Simulation summary

- BaNd2Fe2O7 [P42/mnm, no. 136]: r2SCAN+U cell volume 635.0 Å³, number of atoms in the cell 48, volume per atom 13.23 Å³
- LiClF6 [R-3]: r²SCAN cell volume (hexagonal axes, 24 atoms) 309.9 Å³
- LuSb5TeO12 [P1, no. 1]: rev-vdW-DF2 cell volume (19 atoms) 276.7 Å³
- C6H4O2NCl [P-1, no. 2]: r2SCAN+rVV10 cell volume (28 atoms) 297.1 Å³
- Sb8Te3Se3 [C2/m, no. 12]: DFT-LDA cell volume (28 atoms) 807.8 Å³, volume per atom 28.85 Å³
- AlB5N6 [P-6m2, no. 187]: PET-OMat-S+D3(BJ) (machine-learned potential) cell volume (Z = 1) 126.0 Å³
- PbO2 [C2/m, no. 12]: SevenNet-l3i5 (machine-learned potential) cell volume (Z = 6) 274.0 Å³
- tetragonal WSi2: MACE-MPA-0 (machine-learned potential) cell volume (6 atoms) 81.08 Å³, volume per atom 13.51 Å³
- Y3MnAu5 [R-3, no. 148]: GGA-PBE cell volume (hexagonal axes, Z = 6) 1153 Å³
- gamma′-Fe4N [Pm-3m, no. 221]: DFT-LDA cell volume 47.55 Å³, number of atoms in the cell 5, volume per atom 9.510 Å³
- Zn2Sn2As3Sb [C2, no. 5]: GGA-PBEsol cell volume 422.8 Å³, number of atoms in the cell 16
- CaIrCuSi2 [I-4m2]: r²SCAN cell volume 164.0 Å³, number of atoms in the cell 10